compound  space group  case  measured  functional  remark  effective mass of electrons [m₀]
perfluoromethane phase II  -  under 1.5 GPa  -  rVV10  -  0.66
BaMg2S3  Immm  -  -  PBEsol  -  0.43
Tl<sub>2</sub>Sr(TeO<sub>3</sub>)<sub>2</sub>  C2/m  -  -  r²SCAN+rVV10  -  0.50
Li<sub>4</sub>Sc<sub>3</sub>AlSe<sub>8</sub>  R-3m  -  -  r2SCAN  -  0.43
CaLaFeCrO<sub>6</sub>  Pc  -  -  r²SCAN+U  -  17.00
NaLaAuSb  F-43m  -  -  MGGAC  -  0.19
tin(II) oxide  Pmn2<sub>1</sub>  shear strain of +5.4% between the [001] and [010] directions  -  r2SCAN  doubtful: the differences between the cells may be largely numerical noise or rounding  0.35
Ca<sub>3</sub>V<sub>2</sub>O<sub>3</sub>S<sub>4</sub>  P6<sub>3</sub>  -  -  r2SCAN  -  4.20
nickel(II) formate dihydrate  P2<sub>1</sub>/c  -  -  r²SCAN+U+rVV10  -  43.00
CdHfN<sub>2</sub>  I4<sub>1</sub>/amd  -  -  SG4  -  0.21
yttrium platinum antimonide  F-43m  -  -  r2SCAN  -  0.08
antifluorite dimagnesium stannide  -  -  electron mass = 0.37 m_e (antifluorite, density-of-states)  r2SCAN  -  0.24
Ba5I2O12  Pnma  -  -  r2SCAN  -  0.81
BaGa<sub>2</sub>Te<sub>2</sub>S<sub>2</sub>  Cccm  -  -  r²SCAN+rVV10  -  0.41
AgCu<sub>2</sub>PS<sub>4</sub>  I-42m  -  -  r2SCAN  -  0.27
PoBiBr  P3m1  +3% strain along the [11-20] axis, no transverse cell relaxation  -  rev-vdW-DF2  -  0.12
Zr3Sn2S5Se5  P3m1  -  -  r²SCAN+rVV10  -  0.48
MgLi<sub>2</sub>GeS<sub>4</sub>  I-42m  -  -  PBEsol  doubtful  0.57
LaTaN<sub>3</sub>  Cm  -  -  r2SCAN  -  0.91
FrAgO<sub>2</sub>  Cmcm  -  -  mTASK  doubtful  2.13
ditin trioxide  C2/m  2D form, N = 2 layers  -  HISS  -  0.48
Ca4Bi2O  I4/mmm  +1.2% shear strain between [001] and [100]  -  HSE06  -  0.24
Sr<sub>2</sub>BiI  R-3m  -  -  r2SCAN  -  0.39
indium sesquioxide  C2/m  -  In2O3 (cubic, Ia-3): electron mass = 0.3 m_e  r2SCAN  -  0.16